Computed values

| Formula | Space group | Method | Result |
|---|---|---|---|
| Zr3Bi | I-4 | DFT (r2SCAN) | modulus of rigidity (G) 44.0 GPa; Young's modulus E 115 GPa; transverse contraction ratio 0.31; crystal density 8.30 g cm⁻³; modulus of hydrostatic compression 101 GPa; universal anisotropy factor AU 0.14 |
| Fe6Co | #166 | DFT (r2SCAN) | modulus of rigidity (G) 66 GPa |
| InAl3P4 | #215 | DFT (r2SCAN) | modulus of rigidity (G) 46.2 GPa; Young's modulus E 117 GPa; transverse contraction ratio 0.27; crystal density 3.05 g cm⁻³; modulus of hydrostatic compression 84.5 GPa; universal anisotropy factor AU 0.53 |
| Sr7Nb6O21 | R-3 | DFT (r2SCAN) | modulus of rigidity (G) 73 GPa; Young's modulus E 188 GPa |
| La4MgIn12 | Im-3m | DFT (r2SCAN) | modulus of rigidity (G) 23.8 GPa; Young's modulus E 62.2 GPa; transverse contraction ratio 0.31; crystal density 7.09 g cm⁻³; modulus of hydrostatic compression 54.6 GPa; universal anisotropy factor AU 0.18 |
| C6H10N4O4 | #2 | r2SCAN+rVV10 | modulus of rigidity (G) 8.6 GPa; Young's modulus E 22.1 GPa; transverse contraction ratio 0.29; crystal density 1.64 g cm⁻³; modulus of hydrostatic compression 15.4 GPa; universal anisotropy factor AU 7.3 |
| FeTi3Sn2(PO4)6 | #1 | r2SCAN+U | modulus of rigidity (G) 38.6 GPa; Young's modulus E 92.3 GPa; transverse contraction ratio 0.20; crystal density 3.54 g cm⁻³; modulus of hydrostatic compression 48.7 GPa; universal anisotropy factor AU 0.32 |
| CmTaO4 | #13 | DFT (r2SCAN) | modulus of rigidity (G) 69.7 GPa; Young's modulus E 182 GPa; transverse contraction ratio 0.31; crystal density 10.4 g cm⁻³; modulus of hydrostatic compression 153 GPa; universal anisotropy factor AU 0.30 |